{"compound": "cubic GaRhRuTi", "space_group": "F-43m, cubic", "method": "r2SCAN", "isochoric heat capacity CV at T = 50 K [J/(mol K)]": 15.2, "isochoric heat capacity CV at T = 100 K [J/(mol K)]": 52.8, "isochoric heat capacity CV at T = 200 K [J/(mol K)]": 83.2, "isochoric heat capacity CV at T = 298 K [J/(mol K)]": 92.0, "isochoric heat capacity CV at T = 600 K [J/(mol K)]": 97.6, "isochoric heat capacity CV at T = 1000 K [J/(mol K)]": 99.2}